Calculated properties

Formula; Symmetry; Case; Theory; Remark; Result
La2YPt4Ge3; P-4m2; -; DFT-r2SCAN; -; average volume per atom 20.9 Å³/atom
monoclinic ZrO2; P21/c; N_O–Ti_Zr complex; DFT-HSE06; N_O–Ti_Zr(+5) may not be converged; total magnetization for charge state q = +5 0 μ_B
amorphous InGaZnO4; -; Cd on Zn's site, mean over sites; DFT-HSE06; "this method failed its lab check; a learned potential made the glass"; "trap level Et − Ev (+/0) 0.46 eV; trap depth Ec − Et (+/0) 2.24 eV"
Fe3Pt4Ag; P4/mmm; -; DFT-r2SCAN; -; "elastic constant C11 324 GPa; elastic constant C12 106 GPa; elastic constant C13 166 GPa; elastic constant C33 268 GPa; elastic constant C44 80.7 GPa; elastic constant C66 41.3 GPa"
Cs2HfBr5I; I4mm; -2% strain applied along the [110] axis; PET-OMat-S (machine-learned potential); -; "E(ε) − E(0) 0.424 meV/atom; σ_uniaxial (tensile > 0) -0.166 GPa"
C3H3NOS2; P21/c; -; r2SCAN+rVV10; -; "mean Bader basin volume V_Bader of C 7.9 Å3; mean Bader basin volume V_Bader of H 4.6 Å3; mean Bader basin volume V_Bader of O 17.7 Å3; mean Bader basin volume V_Bader of N 13.8 Å3; mean Bader basin volume V_Bader of S 28.4 Å3"
Cs3SrCa2F9; P-3m1; -; DFT-r2SCAN; -; average volume per atom 19.4 Å³/atom
MgTa5Ir6; Immm; -; DFT-r2SCAN; -; "elastic constant C11 382 GPa; elastic constant C12 213 GPa; elastic constant C13 204 GPa; elastic constant C22 428 GPa; elastic constant C23 201 GPa; elastic constant C33 409 GPa"
Mg2Bi3As; C2; -; DFT-r2SCAN; -; E_form -0.18 eV per atom
wolframite InNbO4; -; v_In, under the most favorable growth conditions for the defect; r2SCAN with HSE06 band edges; further charges may be stable; formation energy at the VBM for charge state -3 10.39 eV
Zn2SnSiAs4; I-4; electrons; HSE06 + SOC; -; "maximum power factor divided by relaxation time at 300 K with a Seebeck coefficient magnitude of at least 100 μV/K 3.7 ×10¹⁰ W/(m K² s); maximum power factor divided by relaxation time at 600 K with a Seebeck coefficient magnitude of at least 100 μV/K 35 ×10¹⁰ W/(m K² s)"
PtIr5S8; F-43m; -; DFT-r2SCAN; -; "Im ε_inter at ħω = 0.5 eV 63; Im ε_inter at ħω = 0.75 eV 30; Im ε_inter at ħω = 1 eV 11; Im ε_inter at ħω = 1.25 eV 4.6; Im ε_inter at ħω = 1.5 eV 3.7; Im ε_inter at ħω = 2 eV 9.0"
KVP2S7; C2; temp. 300 K; DFT-r2SCAN; -; "50% thermal conductivity accumulation frequency 59 cm⁻¹; 90% thermal conductivity accumulation frequency 262 cm⁻¹"
CaMgAuIn; Cmc21; -; DFT-r2SCAN; -; "elastic constant C11 87.8 GPa; elastic constant C12 46.6 GPa; elastic constant C13 50.2 GPa; elastic constant C22 81.7 GPa; elastic constant C23 34.6 GPa; elastic constant C33 84.8 GPa"
HfMn6Ga2Sn4; P6/mmm; -; DFT-r2SCAN; -; "Ga 4p orbital occupancy per atom 2.7; Ga 4p-band center vs. EF (occupied states) -3.19 eV; Sn 5s orbital occupancy per atom 1.5; Sn 5s-band center vs. EF (occupied states) -7.57 eV; Sn 5p orbital occupancy per atom 2.9; Sn 5p-band center vs. EF (occupied states) -3.45 eV"
TiClI3; P63mc; -; r2SCAN+D3(BJ); doubtful: two programs disagree under rev-vdW-DF2; average volume per atom 41.1 Å³/atom